Compound; Space group; Case; Theory; Remark; Result
Hg2ZnO3; Cmc21; electrons; r2SCAN + spin-orbit coupling; The undoped crystal's own electrons and holes change the coefficient by 10 μV/K or more up to 10¹⁹ per cm³ at 300 K, up to 10²⁰ at 600 K and up to 10²⁰ at 900 K, and the second set's often at heavier doping and lower temperature too. Those values hang on the gap, and on giving electrons and holes the same relaxation time. r2SCAN usually makes a gap too narrow. HSE06 gives these bands a gap of 0.08 eV; maximum PF/τ at 600 K with a Seebeck coefficient of at least 100 μV/K in magnitude 8.0 ×10¹⁰ W/(m K² s)
PbCd4Se5; Imm2; -4.5% uniaxial strain along [001]; DFT (PBEsol); doubtful; hole conductivity effective mass (directional harmonic mean) 4.044 m₀